[r2SCAN] trigonal CsAu3S2 in P-3m1: cell volume (6 atoms) = 180.1 Å³